Simulation summary

r2SCAN+rVV10 gives PaSbS₄ (C2/m, monoclinic) a monolayer E_vac − E_VBM of 6.32 eV, a depth of the monolayer conduction band minimum below the vacuum level of 4.99 eV, a single-layer thickness (outermost atoms, center to center) of 2.80 Å, a strain ε of the layer when freed from the bulk of 0.0 %, a layer-to-layer distance in the crystal of 5.77 Å and a closest interlayer contact distance of 3.71 Å.
r2SCAN gives Hf2Mn3Ge4 (Fmmm) (remark: metallic, and in good metals electrons carry most of the heat) a B/G of 1.39, a longitudinal speed of sound of 5.30 km s⁻¹, a transverse sound velocity of 3.21 km s⁻¹, a Debye-averaged speed of sound of 3.55 km s⁻¹, a Debye temperature θD of 425 K and a minimal lattice thermal conductivity (k_min) of 1.1 W/m-K.
r2SCAN+rVV10 predicts that vacancy-ordered double perovskite Rb2TiCl6 (Fm-3m) has a mean Bader atomic volume of rubidium of 26.4 Å³, a mean Bader atomic volume of titanium of 8.1 Å³ and a mean Bader atomic volume of chlorine of 29.6 Å³.
HSE06 predicts that InAl₇N₅P₃ (Pm, monoclinic) has an effective mass of electrons of 0.31 m_0.
r2SCAN gives SrPdSi₂ (Cmcm, orthorhombic) a ⟨q_Bader⟩(Sr) of 1.37 e, a ⟨q_Bader⟩(Pd) of -1.09 e and a ⟨q_Bader⟩(Si) of -0.14 e.
r2SCAN gives CoNi₅Ga₂ (Pbam, orthorhombic) a magnetic moment at the Co site of 1.86 μB.
DD-r2SCANH gives CClN (Pmmn, orthorhombic) (under 1.5 GPa) a calculated minimum direct energy gap of 9.595 eV.
r2SCAN+SOC predicts that free carriers (electrons) in bismuth indate (R3c, rhombohedral) has a S at carrier concentration 1e+18 cm⁻³ and T = 600 K of -728 μV K⁻¹, a S at carrier concentration 1e+19 cm⁻³ and T = 600 K of -530 μV K⁻¹, a S at carrier concentration 1e+20 cm⁻³ and T = 600 K of -333 μV K⁻¹ and a S at carrier concentration 1e+21 cm⁻³ and T = 600 K of -145 μV K⁻¹.
r2SCAN gives AuAlF₆ (R3̄, rhombohedral) (at the lattice parameters of CuAlF₆) (remark: doubtful: the cells may be in different spin or electronic states, so their differences needn't come from the stated change; without LO-TO splitting) a maximum zone-center phonon frequency (no LO-TO splitting) of 621 cm^-1.
rVV10 predicts that a two-dimensional structure of Sr₂SeBr₂ (R3̄m, rhombohedral) (layer count 2) has a cleavage energy of 0.22 J m⁻².
r2SCAN gives Hf₂RuIn (P4/mmm, tetragonal) a N_5d(EF) of Hf in states/(eV·Hf atom) of 0.93, a N_4d(EF) of Ru in states/(eV·Ru atom) of 0.34, a N_5s(EF) of In in states/(eV·In atom) of 0.011 and a N_5p(EF) of In in states/(eV·In atom) of 0.20.
PBEsol predicts that the (100) surface of BaMnAs2O8 (C2/m) (4.0 Å film) (remark: not the ground state) has a conduction band minimum below the vacuum level of 6.43 eV.
r2SCAN+rVV10 gives amorphous Hf88Y12 oxide (remark: a learned potential made the glass) a high-frequency dielectric constant of 4.32 and a total static dielectric constant of 18.9.
PBEsol gives the (11-20) surface of CdGaSbTe (R3m) (6.6 Å film) a calculated energy band gap of 0.49 eV.
r2SCAN with HSE06 band edges gives v_Mo in Al₂MoO₆ (P4₂/mnm, tetragonal) (in the growth environment that most promotes this defect) a ΔEf(q = +1) with the Fermi energy at the VBM of 8.92 eV, a ΔEf(q = -1) with the Fermi energy at the VBM of 11.63 eV, a ΔEf(q = -2) with the Fermi energy at the VBM of 13.48 eV, a ΔEf(q = -3) with the Fermi energy at the VBM of 15.72 eV, a ΔEf(q = -4) with the Fermi energy at the VBM of 18.23 eV and a ΔEf(q = -5) with the Fermi energy at the VBM of 20.57 eV.
r2SCAN gives double perovskite Gd₂MgTiO₆ an effective mass of electrons of 4.80 m_0.
r2SCAN predicts that LaHfNi2Si2 (P-3m1) has a CIE L* of 72, a color coordinate a* of 2, a yellowness (b*) of -1 and a CIELAB chroma C* of 2.
r2SCAN predicts that ζ-FeZn₁₃ has a Curie point Tc of 338 K, a MFA critical temperature Tc of 433 K, a Weiss constant θ of 433 K and a magnon energy bandwidth of 239 meV.
r2SCAN with HSE06 band edges gives N_O in fergusonite yttrium niobate (C2/c, monoclinic) (8f site at (0.25, 0.47, 0.2), most favorable growth conditions for the defect) a ΔEf(q = +3) with the Fermi energy at the VBM of -2.18 eV, a ΔEf(q = +2) with the Fermi energy at the VBM of -1.10 eV, a ΔEf(q = 0) with the Fermi energy at the VBM of 2.65 eV and a ΔEf(q = -1) with the Fermi energy at the VBM of 4.50 eV.
r2SCAN predicts that MgZrZn (P4mm, tetragonal) has a volume per atom of 19.5 A^3/atom.
r2SCAN+rVV10 with HSE06 band edges predicts that a bilayer with WS₂ on top of WSeTe (remark: this method failed a lab check: barrier for holes) has a VBM of WSeTe relative to WS₂ of 1.14 eV.
RPBE predicts that a (101)-oriented surface of ScNiSi (Pnma, orthorhombic) (remark: on (101), next to Ni, Sc and Si) has a dissociative chemisorption energy of N₂ with fragments on neighbouring sites at the RPBE level of -1.01 eV.
PET-OMat-S (machine-learned potential) gives LaPdCuZn (R3m, rhombohedral) (-0.5% biaxial strain parallel to (0001)) an energy relative to the unstrained structure of 0.401 meV atom⁻¹ and an avg. in-plane stress (+ = tension) of -0.655 GPa.
r2SCAN predicts that TiMo2Ga2 (P4/mbm) has a plasma frequency ωp of 2.00 eV, an RMS Fermi velocity of 2.45 ×10⁵ m/s, a product of electrical resistivity ρ and carrier mean free path λ of 33.4 ×10⁻¹⁶ Ω m², an ωp,min of 1.89 eV, a maximum plasma frequency of 2.19 eV and a ρλ product along the best axis of 24.3 ×10⁻¹⁶ Ω m².
r2SCAN+rVV10 with HSE06 band edges gives a Ba₂SnO₄(001)/InP(100) junction a VBM of Ba₂SnO₄ relative to InP of -1.94 eV and a CBM of Ba₂SnO₄ relative to InP of 1.10 eV.
BLYP gives C15 LaNi₂ (Fd3̄m, cubic) an electronic DOS in a window of about ±0.2 eV centered on the Fermi energy of 0.596 states/eV per atom.
HSE06+SOC predicts that ZnSe/ZnS0.6875Te0.3125 on GaAs(001) has a calculated bandgap of ZnSe of 2.318 eV.
r2SCAN gives Sc₁₂Co₅In (Immm, orthorhombic) an E_f of -0.24 eV per atom.
r2SCAN gives Ca3ScIn12 (P4/mmm) an ε′(633 nm) of -26 and an imaginary permittivity ε″ at 633 nm of 19.
r2SCAN+rVV10 predicts that GaPSe₃S (P1, triclinic) has a pressure derivative of the band gap of -133 meV/GPa, a calculated band gap volume deformation potential of 3.33 eV, a calculated change in the smallest direct energy gap per unit volumetric strain of 0.49 eV and a bulk modulus of 25.1 GPa.
r2SCAN+U gives RbPuF₄ (Pnma, orthorhombic) an energy above the hull (EAH) of 0.0 meV atom⁻¹ and a mass density of 6.90 g cm⁻³.
HSE06 predicts that ordered Mg₀.₅Hg₀.₅SnP₂ (I4̄, tetragonal) has an E_f of -0.20 eV per atom.